Computed values

formula; symmetry; theory; remark; result
RbBaCoH6; F-43m; DFT (r2SCAN); -; unit cell volume (Z = 4) 504.0 Å³
YBi2; Cmce; DFT (PBEsol); -; "unit cell volume 710.9 Å³; number of formula units Z 8; volume per atom 29.62 Å³"
Cs4HgP2S8; P-1; r2SCAN+rVV10; -; "unit cell volume 458.0 Å³; number of formula units Z 1"
WMo2Ru5; Fmm2; DFT (r2SCAN); -; "conventional cell volume (Z = 4) 458.2 Å³; volume per atom 14.32 Å³"
Sc3Ga2Al3N8; Cm; MACE-MPA-0 (machine-learned potential); -; cell volume V (32 atoms) 320.2 Å³
Li2MgZnAs2; P-4m2; DFT (r2SCAN); -; "cell volume 110.1 Å³; number of formula units Z 1"
YHg2Al2; I4/mmm; r2SCAN+SOC; -; "volume of the conventional unit cell 210.6 Å³; number of atoms in the cell 10"
Li5ZnCu; C2; PET-OMat-S (machine-learned potential); doubtful: it relaxed to a cell whose proportions differ from the given one's by over 8%; conventional cell volume (Z = 2) 214.8 Å³
MgSiO3 (magnesium metasilicate); C2/m; rigid-ion Morse (force field); -; "conventional cell volume 203.0 Å³; number of atoms in the cell 20"
SrTaNO2; P4mm; DFT (r2SCAN); -; "volume of the unit cell 67.43 Å³; number of formula units Z 1; volume per atom 13.49 Å³"
Pd9Cd2In; P-3m1; PET-MAD-S 1.6 (machine-learned potential); -; unit cell volume (Z = 1) 190.6 Å³
FeSbSe3; R3m; r2SCAN+rVV10; -; "unit cell volume (hexagonal axes) 384.3 Å³; number of formula units Z 3"
rhombohedral germanium telluride; -; rVV10; -; "volume of the conventional unit cell (hexagonal axes, 6 atoms) 176.1 Å³; volume per atom 29.36 Å³"
Mg3AgSb3; P3m1; r2SCAN+rVV10; -; unit cell volume (Z = 11) 1920 Å³
orthorhombic platinum silicide; -; MACE-MPA-0 (machine-learned potential); -; unit-cell volume (Z = 4) 121.4 Å³
TbOF; Cmme; N12; -; "unit cell volume 142.1 Å³; number of formula units Z 4; volume per atom 11.84 Å³"
CoAg7; I4/mmm; EAM (force field); -; unit cell volume (Z = 2) 261.7 Å³
Sr2NiPdAs4; Amm2; DFT (r2SCAN); -; "cell volume V 337.1 Å³; number of atoms in the cell 16; volume per atom 21.07 Å³"
Cu5Al; P2/m; MACE-MPA-0 (machine-learned potential); -; unit cell volume (Z = 1) 74.28 Å³
YMgAl; Imma; optB88-vdW; -; "conventional cell volume 270.2 Å³; number of formula units Z 4"
In2CS; R3m; DFT (LDA); -; unit cell volume (hexagonal axes, 12 atoms) 239.8 Å³
CuInTe2; I-42d; optPBE-vdW; -; "cell volume 508.7 Å³; number of atoms in the cell 16"
GeHBr3; P63; rVV10; -; "cell volume 290.3 Å³; number of formula units Z 2"
GaAlB2N4; P3m1; DFT (PBEsol); -; "volume of the unit cell 133.8 Å³; number of formula units Z 2"